According to r²SCAN, CuSi2P3 (Cc) has a Cu RMS displacement per axis at 0 K of 0.045 angstrom, a Si RMS displacement per axis at 0 K of 0.047 angstrom and a P RMS displacement per axis at 0 K of 0.046 angstrom.